Calculated properties

V6CP2 (C2/m) by DFT-r2SCAN → stiffness matrix element C46 -0.3 GPa
AgInTeSe (Cc) by r²SCAN+rVV10 and r²SCAN → stiffness matrix element C44 19.0 GPa, stiffness matrix element C55 18.8 GPa, stiffness matrix element C66 8.0 GPa, stiffness matrix element C15 -1.1 GPa, stiffness matrix element C25 1.0 GPa, stiffness matrix element C35 -0.6 GPa
NdRuAsO (P4/nmm) by DFT-r2SCAN → stiffness matrix element C11 209 GPa, stiffness matrix element C12 94.3 GPa, stiffness matrix element C13 75.1 GPa, stiffness matrix element C33 123 GPa, stiffness matrix element C44 41.3 GPa, stiffness matrix element C66 92.6 GPa
AgPO4 (C2/c) by DFT-r2SCAN → stiffness matrix element C44 18.4 GPa, stiffness matrix element C55 54.8 GPa, stiffness matrix element C66 29.2 GPa, stiffness matrix element C15 -25.2 GPa, stiffness matrix element C25 14.3 GPa, stiffness matrix element C35 -21.2 GPa
ScZrSeS (R3m) by DFT-r2SCAN → stiffness matrix element C11 178 GPa, stiffness matrix element C12 67.0 GPa, stiffness matrix element C13 90.5 GPa, stiffness matrix element C33 177 GPa, stiffness matrix element C44 77.4 GPa, stiffness matrix element C14 -20.6 GPa
HfTiTaPd (P4mm) by DFT-r2SCAN → stiffness matrix element C11 171 GPa, stiffness matrix element C12 172 GPa, stiffness matrix element C13 143 GPa, stiffness matrix element C33 167 GPa, stiffness matrix element C44 77.2 GPa, stiffness matrix element C66 73.7 GPa
Mg4HfAg5 (P4/mmm) by DFT-r2SCAN → stiffness matrix element C11 101 GPa, stiffness matrix element C12 63.7 GPa, stiffness matrix element C13 71.7 GPa, stiffness matrix element C33 90.1 GPa, stiffness matrix element C44 58.1 GPa, stiffness matrix element C66 49.1 GPa
CuMn3(PO4)4 (Pm) by r²SCAN+U → stiffness matrix element C46 1.6 GPa
AuSbO4 (C2/c) by DFT-r2SCAN → stiffness matrix element C46 10.2 GPa
LiFeGe2O6 (C2/c) by r²SCAN+U → stiffness matrix element C46 25.8 GPa
BaCa3Rh (P6_3/mmc) by DFT-r2SCAN → stiffness matrix element C11 26.6 GPa, stiffness matrix element C12 6.5 GPa, stiffness matrix element C13 7.7 GPa, stiffness matrix element C33 42.7 GPa, stiffness matrix element C44 11.2 GPa
C15H13BrN2 (P-1) by r²SCAN+rVV10 → stiffness matrix element C11 17.7 GPa, stiffness matrix element C12 6.8 GPa, stiffness matrix element C13 10.0 GPa, stiffness matrix element C22 22.6 GPa, stiffness matrix element C23 4.4 GPa, stiffness matrix element C33 17.3 GPa
Y2Au3Al4Si2 (Cmmm) by DFT-r2SCAN → stiffness matrix element C44 62.7 GPa, stiffness matrix element C55 49.8 GPa, stiffness matrix element C66 64.1 GPa
BaRhIrO6 (P312) by DFT-r2SCAN → stiffness matrix element C11 207 GPa, stiffness matrix element C12 130 GPa, stiffness matrix element C13 50.8 GPa, stiffness matrix element C33 93.8 GPa, stiffness matrix element C44 30.0 GPa, stiffness matrix element C15 -14.1 GPa
La3PdAg (P-1) by DFT-r2SCAN → stiffness matrix element C11 52.8 GPa, stiffness matrix element C12 29.8 GPa, stiffness matrix element C13 42.1 GPa, stiffness matrix element C22 52.7 GPa, stiffness matrix element C23 38.7 GPa, stiffness matrix element C33 73.7 GPa
Sc12Ni6Al (Im-3) by DFT-r2SCAN → stiffness matrix element C11 132 GPa, stiffness matrix element C12 56.3 GPa, stiffness matrix element C44 34.4 GPa
PbC10N2H8Br2 (C2/m) by r²SCAN+rVV10 → stiffness matrix element C46 -0.2 GPa
NiCu3Al4 (P4/mmm) by DFT-r2SCAN → stiffness matrix element C11 173 GPa, stiffness matrix element C12 137 GPa, stiffness matrix element C13 136 GPa, stiffness matrix element C33 165 GPa, stiffness matrix element C44 111 GPa, stiffness matrix element C66 104 GPa
In5Ga2 (P-1) by DFT-r2SCAN → stiffness matrix element C11 60.9 GPa, stiffness matrix element C12 36.3 GPa, stiffness matrix element C13 26.5 GPa, stiffness matrix element C22 53.8 GPa, stiffness matrix element C23 38.4 GPa, stiffness matrix element C33 56.0 GPa
Mg2Rh5B2P (P4/mbm) by DFT-r2SCAN → stiffness matrix element C11 323 GPa, stiffness matrix element C12 162 GPa, stiffness matrix element C13 148 GPa, stiffness matrix element C33 336 GPa, stiffness matrix element C44 56.5 GPa, stiffness matrix element C66 101 GPa
C5H11IN2OS (P-1) by r²SCAN+rVV10 → stiffness matrix element C24 -0.4 GPa, stiffness matrix element C25 1.1 GPa, stiffness matrix element C26 0.4 GPa, stiffness matrix element C34 0.4 GPa, stiffness matrix element C35 -2.1 GPa, stiffness matrix element C36 -3.1 GPa
C12H22Au2Cl6F4P2 (C2/m) by r²SCAN+rVV10 → stiffness matrix element C11 21.2 GPa, stiffness matrix element C12 6.3 GPa, stiffness matrix element C13 11.5 GPa, stiffness matrix element C22 23.2 GPa, stiffness matrix element C23 5.6 GPa, stiffness matrix element C33 20.6 GPa
YbNi4As2 (P4_2/mnm) by DFT-r2SCAN → stiffness matrix element C11 205 GPa, stiffness matrix element C12 110 GPa, stiffness matrix element C13 123 GPa, stiffness matrix element C33 253 GPa, stiffness matrix element C44 80.7 GPa, stiffness matrix element C66 80.3 GPa
La2YB10O19 (C2) by DFT-PBEsol → stiffness matrix element C11 259 GPa, stiffness matrix element C12 83.5 GPa, stiffness matrix element C13 89.7 GPa, stiffness matrix element C22 256 GPa, stiffness matrix element C23 66.7 GPa, stiffness matrix element C33 282 GPa
Yb4MgPd (F-43m) by DFT-r2SCAN → stiffness matrix element C11 62.3 GPa, stiffness matrix element C12 22.1 GPa, stiffness matrix element C44 14.0 GPa
NiCo2Se6 (C2/m) by r²SCAN+rVV10 (remark: elastically unstable) → stiffness matrix element C46 7.5 GPa
MnSbO4 (Cmmm) by r²SCAN+U → stiffness matrix element C11 480 GPa, stiffness matrix element C12 9.2 GPa, stiffness matrix element C13 130 GPa, stiffness matrix element C22 199 GPa, stiffness matrix element C23 96.1 GPa, stiffness matrix element C33 488 GPa
Nd2CoGe2 (C2/m) by DFT-r2SCAN → stiffness matrix element C44 57.6 GPa, stiffness matrix element C55 41.6 GPa, stiffness matrix element C66 56.2 GPa, stiffness matrix element C15 -13.6 GPa, stiffness matrix element C25 3.3 GPa, stiffness matrix element C35 5.4 GPa
YMg2Co (P-1) by DFT-r2SCAN → stiffness matrix element C24 -4.5 GPa, stiffness matrix element C25 -1.3 GPa, stiffness matrix element C26 -4.0 GPa, stiffness matrix element C34 6.6 GPa, stiffness matrix element C35 0.0 GPa, stiffness matrix element C36 -0.7 GPa
Y2MgRu2 (Immm) by DFT-r2SCAN → stiffness matrix element C44 28.2 GPa, stiffness matrix element C55 49.4 GPa, stiffness matrix element C66 29.0 GPa
GaPTeS3 (P1) by r²SCAN+rVV10 → stiffness matrix element C24 -7.6 GPa, stiffness matrix element C25 3.9 GPa, stiffness matrix element C26 -3.6 GPa, stiffness matrix element C34 -3.6 GPa, stiffness matrix element C35 4.1 GPa, stiffness matrix element C36 2.2 GPa
La4AgSiN (Cmcm) by DFT-r2SCAN → stiffness matrix element C11 103 GPa, stiffness matrix element C12 47.3 GPa, stiffness matrix element C13 37.2 GPa, stiffness matrix element C22 106 GPa, stiffness matrix element C23 45.4 GPa, stiffness matrix element C33 103 GPa